Computed values

Task: estimate the r2SCAN+rVV10 result for the (-131) surface of KNa5(C2O4)3 (P-1) (remark: perhaps lowered by a distortion).
Answer: surface energy 0.36 J/m²

Q: What does r2SCAN give for the (100) tetragonal ordered Mg0.8Cd0.2S surface (No. 87)?
A: The surface energy is 0.62 J/m².